Simulation summary

Within DFT (r2SCAN), Ga<sub>6</sub>Zn<sub>6</sub>Mn (space group #12) is found to have a unit cell volume (Z = 2) of 411.0 Å³.